Simulation summary

Mo0.75Nb0.25Se2 [R3m], random alloy by r2SCAN+rVV10 → volume 20.8 Å³/atom
Zr(H<sub>2</sub>PO<sub>4</sub>)(PO<sub>4</sub>)·2H<sub>2</sub>O [#4] by r2SCAN+rVV10 → shear modulus 15.4 GPa, Young's modulus 39.5 GPa, Poisson ratio 0.28, density 2.48 g/cm³, hydrostatic bulk modulus 24.3 GPa, universal anisotropy index 7.3 [experimental value: density = 2.43 g/cm³ (γ)]
Zr<sub>4</sub>O<sub>5</sub>N<sub>2</sub> [#108], free holes by r2SCAN+SOC → Seebeck coefficient at 600 K (doping 1e+18 per cm³) 734 μV/K, Seebeck coefficient at 600 K (doping 1e+19 per cm³) 536 μV/K, Seebeck coefficient at 600 K (doping 1e+20 per cm³) 338 μV/K, Seebeck coefficient at 600 K (doping 1e+21 per cm³) 140 μV/K
BeCdHgTe<sub>3</sub> (beryllium cadmium mercury telluride) [#156] by LDA → calculated band gap 0.54 eV
TlMn(SO<sub>4</sub>)<sub>2</sub> [#2] by r2SCAN+U → calculated band gap 1.47 eV
LiMgSb (lithium magnesium antimonide) [#186], H interstitial by r2SCAN+rVV10 → binding energy of one added H atom -1.21 eV, volume that one added H atom takes up -4.5 Å³, change of the cell's net moment with one H atom added 0.00 μB
Se<sub>3</sub>S [#5], C2 ordering, 0% unlike pairs by LDA (remark: doubtful: it includes the strain energy of another functional's geometry) → energy relative to the P1 order -10.74 meV/atom
CsNi2S3 [P-3m1] by r2SCAN → shear modulus 18.3 GPa, Young's modulus 46.8 GPa, Poisson ratio 0.28, density 4.17 g/cm³, hydrostatic bulk modulus 31.1 GPa, universal anisotropy index 2.3
Mg<sub>2</sub>NiF<sub>6</sub> (magnesium nickel fluoride) [#136], evaluated at temperature T = 600 K by r2SCAN+U → frequency below which heat is carried (50%) 111 cm-1, frequency below which heat is carried (90%) 265 cm-1
Ba<sub>6</sub>N<sub>3</sub>Se [#11] by r2SCAN+rVV10 → states at the Fermi level per eV per atom of its element (Ba 5d) 0.079, states at the Fermi level per eV per atom of its element (N 2p) 0.052, states at the Fermi level per eV per atom of its element (Se 4p) 0.005
epsilon-TaN [#189] by PBEsol+SOC → resistivity at 300 K 12.0 μΩ cm [experimental value: resistivity = 128 μΩ cm (ε)]
SrSe<sub>2</sub>F<sub>10</sub>(111) slab [#15], top layer F, then half a plane of F, F (out of SeF<sub>2</sub>), half a plane of F, half a plane of F, SeF (out of SeF<sub>2</sub>), half a plane of F, Se and Sr, from the bulk band edges by HSE06 → surface ionization energy 10.16 eV